Calculated properties

We ran r2SCAN on Ag2InGa2 (P63/mmc, No. 194) and found that its unscreened Drude plasma frequency ħω_p is 6.86 eV, its minimum unscreened plasma energy over polarizations is 5.13 eV, its energy of the lowest plasmon mode is 10.77 eV, its plasmonic quality factor −ε1/ε2 at 633 nm is 0.78, its solar absorptivity of the opaque material is 22 % and its visible light transmittance of a 10 nm film is 14 %. When HfP2S6 (R3, No. 146) is calculated with r2SCAN, the sliding barrier ΔE_slide is 0.64 meV Å⁻² and the sliding energy barrier (higher value if there are two interlayer gaps) is 0.64 meV Å⁻². When ZnIn2S2TeSe (P1, No. 1) is calculated with PBEsol+U, the mh* (harmonic average over directions) is 0.244 m₀. We ran r2SCAN on a (011) slab of SrCa2Zn4 (Immm, No. 71) (terminated by a half-occupied layer of Sr, with Zn beneath) and found that its E_vac − EF is 2.94 eV. When AlAsO4 (F-43m) is calculated with PBE0-1/3, the lowest Γ-point phonon frequency excluding acoustic modes (imaginary reported as negative) is -102.9 cm⁻¹. We ran r2SCAN on Be4TeO7 (F-43m, No. 216) and found that its net spin moment is 0.00 Bohr magnetons per atom. When AgTe2Se4 (P-1, No. 2) is calculated with r²SCAN+rVV10, the lightness (L*) is 80, the CIELAB a* (+ red, − green) is -2, the CIELAB yellow-blue coordinate b* is -2 and the C* is 3. We ran r²SCAN with HSE06 band edges on a Ga_{Ge} center in spinel Ge3N4 (site 8a at 0.12 0.12 0.12, in equilibrium with the phases into which the crystal would decompose) (remark: further charges may be stable) and found that its defect formation energy with EF halfway between the VBM and CBM is 0.96 eV. When NaI3O8 (P-4) is calculated with r2SCAN, the shear elastic modulus is 11.7 GPa, the Young's modulus is 29.2 GPa, the Poisson's ratio is 0.24, the ρ_calc is 4.61 g/cm3, the incompressibility K is 19.0 GPa and the universal elastic anisotropy index is 0.46. When the V_{In}–V_{P} pair in zinc blende InP (F-43m, No. 216) is calculated with r2SCAN (remark: v_In can rearrange into a lower defect), the binding energy of the complex (V_{In}^- + V_{P}^+ → (V_{In}-V_{P})^0, > 0 is attractive) is 2.10 eV and the binding energy of the complex (V_{In}^3- + V_{P}^+ → (V_{In}-V_{P})^2-, > 0 is attractive) is 1.98 eV. When Th2NBiO (P3m1, No. 156) is calculated with PBEsol, the lowest Γ-point phonon frequency excluding acoustic modes (imaginary reported as negative) is 79.30 cm⁻¹. When a (20-1) slab of Nd2AuP2O (C2/m, No. 12) (Nd-terminated, with P beneath) is calculated with r2SCAN, the E_vac − EF is 4.39 eV. When Mn on Ti's site in amorphous TiO2 is calculated with HSE06 (remark: this method failed its lab check; a learned potential made the glass), the standard deviation over sites of the 0/-1 transition level above the valence band edge is 0.23 eV and the standard deviation over sites of the -1/-2 transition level above the valence band edge is 0.40 eV. When NbNiIr2 (P4/mmm, No. 123) is calculated with r2SCAN, the σ_abs/V for a small spherical nanoparticle in water at λ = 400–700 nm is 6.5 μm²/μm³ and the σ_abs/V for a small spherical nanoparticle in water at λ = 700–1350 nm is 2.3 μm²/μm³. When Nb4ZnC2Sb (P-6m2, No. 187) is calculated with r2SCAN, the Zn-site Vzz is -8.68 ×10²¹ V/m², the EFG asymmetry parameter η at the Zn site is 0.00, the magnitude of the Zn quadrupole coupling constant is 25.6 MHz, the highest Zn NQR frequency is 7.68 MHz, the C-site Vzz is 0.08 ×10²¹ V/m² and the EFG asymmetry parameter η at the C site is 0.00. We ran r2SCAN on FeIr3Al4 (P4/mmm, No. 123) and found that its unscreened Drude plasma frequency ħω_p is 4.85 eV, its minimum unscreened plasma energy over polarizations is 4.10 eV, its solar absorptivity of the opaque material is 49 %, its visible light transmittance of a 10 nm film is 30 % and its interband ε2 averaged over 800–2500 nm is 13.